| formula | symmetry | system | theory | remark | result |
|---|---|---|---|---|---|
| ordered AgAlSe1.5S0.5 | C2 | - | hybrid DFT (HSE06) | - | calculated bandgap energy 2.49 eV |
| Y6MoO12 | R-3 | Nb_Mo | hybrid DFT (HSE06) | - | (1+/1-) level relative to the valence band maximum 0.87 eV; (1+/1-) level's depth below the conduction band minimum 2.98 eV |
| CuAgSb | F-43m | - | DFT (r2SCAN) | - | average interband ε₂ between 800 and 2500 nm 14 |
| Rb3PaS8 | I-42m | - | r²SCAN+rVV10 | - | energy spacing of the two uppermost valence bands 0.28 eV |
| LiCd2InS4 | I-42m | - | DFT (r2SCAN) | - | electron effective mass mn* (density of states) 0.23 m₀; conduction band effective density of states Nc at 300 K 2.8e+18 cm⁻³; splitting between the lowest and second-lowest conduction bands 1.79 eV; valence-band hole effective mass 1.0 m₀; hole DOS effective mass 2.3 m₀; hole effective density of states (Nv) at 300 K 9e+19 cm⁻³ |
| AgCrZrS4 | P2/m | absolute temperature 300 K | DFT (r2SCAN) | - | force from third-order IFCs as % of that from second-order IFCs at classical thermal displacements 19; percentage contribution of four-phonon processes to the scattering of heat-carrying phonons 26; percentage contribution of tunneling to thermal conductivity 15 |
| CsYMnBr6 | P312 | - | r²SCAN+U+rVV10 | - | manganese site moment 4.57 Bohr magnetons |
| 4H-BaRuO3 | P63/mmc | - | DFT (r2SCAN) | - | mean on-site force constant Φii of Ba 81 N/m; mean on-site force constant Φii of Ru 416 N/m; mean on-site force constant Φii of O 159 N/m |
| tetradymite-type Bi2TeSe2 | - | Se_i, defect formation energy minimized over growth conditions | r²SCAN+rVV10 with HSE06 band edges | further charges may be stable | formation energy (EF = Eg/2) 1.51 eV |
| WMo2Cr | F-43m | -0.75% biaxial strain in the (001) plane | BEEF-vdW | - | energy difference ΔE with respect to the unstrained lattice 3.033 meV per atom; mean in-plane stress (negative in compression) -4.228 GPa |
| Ca3GeN3 | R-3 | - | r²SCAN with spin–orbit coupling | The undoped crystal's own electrons and holes change the coefficient by 10 μV/K or more up to 10¹⁸ per cm³ at 600 K and up to 10¹⁹ at 900 K, and the second set's often at heavier doping and lower temperature too. Those values, of which some even have their sign reversed, hang on the gap, and on giving electrons and holes the same relaxation time. r2SCAN usually makes a gap too narrow. HSE06 gives these bands a gap of 1.26 eV | thermoelectric power of the undoped crystal parallel to the a axis at 600 K -469 μV K⁻¹; thermoelectric power of the undoped crystal parallel to the a axis at 900 K -329 μV K⁻¹; Seebeck coefficient Sc of the undoped material at 600 K 242 μV K⁻¹; Seebeck coefficient Sc of the undoped material at 900 K 109 μV K⁻¹ |
| La3SbS6 | Cmc2_1 | Te_Sb | r²SCAN+rVV10 with HSE06 band edges | - | unpaired-spin count for q = +1 0.00; unpaired-spin count for q = 0 1; unpaired-spin count for q = -1 0.00 |
| Ta6AgAu | P4/mmm | 1 + 1 superlattice | EAM (force field) | - | elastic stiffness constant C44 76.31 GPa; isotropic Poisson ratio (VRH) 0.357; longitudinal sound velocity vl (polycrystalline) 3.955 km s⁻¹; aggregate shear-wave velocity VS 1.866 km s⁻¹; Debye temperature from elastic constants 237.1 K |
| UNpO5 | C2/c | recoil-free γ-ray resonance absorption by neptunium-237 | DFT (r2SCAN) | - | isomeric shift of Np referred to NpAl2 -35 mm/s |
| LaAsO3 | R3m | - | DFT (r2SCAN) | - | effective mass of electrons 1.10 m₀ |
| C6H8Cl2N2Ni | P2/c | - | rMS-RPBEl | doubtful: it includes the strain energy of another functional's geometry | enthalpy of formation -0.16 eV/atom |